triclinic CdCu2SiS2Se2 in P1, No. 1 by PET-MAD-S 1.6+D3(BJ) (machine-learned potential) -> volume of the conventional unit cell (8 atoms) 162.3 Å³, volume per atom 20.29 Å³